1. Al2SiS (space group I-42d, No. 122): DFT-r2SCAN distance to the convex hull 77 meV per atom, E_coh per atom 4.14 eV per atom, mass per unit volume 2.19 g/cc